ZrMn2Si2 (space group I4/mmm) by r2SCAN => DOS at the Fermi level 0.41 per eV per atom
tetragonal Ca2YMg3 (space group P4/mmm) by r2SCAN => DOS at the Fermi level 0.76 per eV per atom
monoclinic La4AsP2Te (space group P2/m) by r2SCAN+rVV10 => DOS at the Fermi level 0.27 per eV per atom
orthorhombic Ba3Ag9Al2 (space group Immm) by r2SCAN => DOS at the Fermi level 0.48 per eV per atom
tetragonal Pd7AgGa2 (space group I4/mmm) by r2SCAN => DOS at the Fermi level 0.39 per eV per atom
rhombohedral Sr2CaPd8Pt (space group R-3m) by r2SCAN => DOS at the Fermi level 0.73 per eV per atom
monoclinic Ca3Ag2Si4 (space group C2/m) by r2SCAN => DOS at the Fermi level 0.38 per eV per atom
MnNi9Si2 (space group P4/mmm) by r2SCAN => DOS at the Fermi level 0.64 per eV per atom
Y2HfRh5B2 (space group P4/mbm) by r2SCAN => DOS at the Fermi level 0.23 per eV per atom
Ba2Pd4ZnAs3 (space group P-4m2) by r2SCAN => DOS at the Fermi level 0.52 per eV per atom
rhombohedral Co2ZnC (space group R3m) by r2SCAN => DOS at the Fermi level 0.49 per eV per atom
NbV2Si6 (space group C222) by r2SCAN => DOS at the Fermi level 0.50 per eV per atom